- MnPO4 (space group Cmcm): DFT-LDA net moment per formula unit 4.00 μB
- SrFeCrF7 (space group C2/c): PBE+U net moment per formula unit 0.00 μB